Computed values

DFT (r2SCAN) run on Sr-Ag-Au compound Sr7Ag2Au2 (space group No. 44) finished: C44 = 7.9 GPa, C55 = 15.3 GPa, C66 = 14.6 GPa